At the r2SCAN+rVV10 level, orthorhombic Sc2Se3 (001) on top of orthorhombic MoO3 (100) shows an interfacial work of separation of 0.47 J/m2, a shortest nearest-neighbor distance across the interface of 2.25 Å and an interfacial dipole energy of -1.04 eV. At the r2SCAN+rVV10 level, tetragonal PbTiO3 (100) on top of hexagonal MoSe2 (0001) shows an interfacial work of separation of 0.511 J/m2, a shortest nearest-neighbor distance across the interface of 2.95 Å and an interfacial dipole energy of 0.180 eV. At the r2SCAN+rVV10 level, tetragonal PtS (101) on top of trigonal La2O3 (0001) shows an interfacial work of separation of 1.25 J/m2, a shortest nearest-neighbor distance across the interface of 2.01 Å and an interfacial dipole energy of 1.32 eV. According to r2SCAN+rVV10, orthorhombic LaYO3 (100) on top of rhombohedral Ga7Te10 (01-12) has an interfacial work of separation of 0.79 J/m2, a shortest nearest-neighbor distance across the interface of 1.83 Å and an interfacial dipole energy of -0.62 eV. At the r2SCAN+rVV10 level, cubic InP (110) on top of orthorhombic InVO4 (001) shows an interfacial work of separation of 1.10 J/m2, a shortest nearest-neighbor distance across the interface of 1.60 Å and an interfacial dipole energy of -0.121 eV. According to r2SCAN+rVV10, P-3m1 CaZn2P2(0001) on P-3m1 TiS2(0001) has an interfacial work of separation of 0.56 J/m2, a shortest nearest-neighbor distance across the interface of 2.64 Å and an interfacial dipole energy of -1.35 eV. At the r2SCAN+rVV10 level, Ta2C (01−12) with a Pd (111) overlayer (remark: this method failed its lab check) shows an interfacial work of separation of 4.40 J/m2, an adhesion work (no more than twice the surface energy of the metal) of 3.78 J/m2 and a contact angle of 0 °. According to r2SCAN+rVV10, orthorhombic Ru2Si (001) on top of monazite NdPO4 (010) (remark: this method failed a lab check: work of separation) has an interfacial work of separation of 0.75 J/m2. At the r2SCAN+rVV10 level, TiAl(101) on ZrO2(101) (tetragonal zirconia structure) (remark: this method failed a lab check: a work of adhesion's change between two substrates) shows an interfacial work of separation of 1.68 J/m2, an adhesion work (no more than twice the surface energy of the metal) of 1.68 J/m2 and a contact angle of 100 °. At the r2SCAN+rVV10 level, I4/m Nb4N5(001) on F-43m InSb(110) (remark: this method failed a lab check: work of separation) shows an interfacial work of separation of 0.62 J/m2. According to r2SCAN+rVV10, F-43m GaP(100) on C2/c BiO2(100) has an interfacial work of separation of 4.54 J/m2, a shortest nearest-neighbor distance across the interface of 1.52 Å and an interfacial dipole energy of 0.61 eV. According to r2SCAN+rVV10, P-4m2 AlInP2(100) [zincblende (110)] on P63/mmc YSF(10-10) has an interfacial work of separation of 0.666 J/m2, a shortest nearest-neighbor distance across the interface of 2.50 Å and an interfacial dipole energy of -0.303 eV. According to r2SCAN+rVV10, monoclinic TaAs2 (10-1) on top of hexagonal Ru2B3 (10-12) has an interfacial work of separation of 2.29 J/m2, a shortest nearest-neighbor distance across the interface of 2.03 Å and a ΔΦ (film relative to the substrate) of 0.07 eV. According to r2SCAN+rVV10, monoclinic V2O5 (001) on top of tetragonal Rb2HgO2 (101) has an interfacial work of separation of 0.528 J/m2, a shortest nearest-neighbor distance across the interface of 2.72 Å and an interfacial dipole energy of 4.06 eV. According to r2SCAN+rVV10, antiperovskite Ti3AlN (111) on top of monoclinic CaGa4O7 (110) (remark: this method failed a lab check: work of separation) has an interfacial work of separation of 3.05 J/m2. According to r2SCAN+rVV10, Ti-terminated Ti5Si3 (0001) with a CuZn (110) overlayer has an interfacial work of separation of 3.47 J/m2, an adhesion work (no more than twice the surface energy of the metal) of 3.23 J/m2, a contact angle of 0 ° and an interface spacing of 0.94 Å.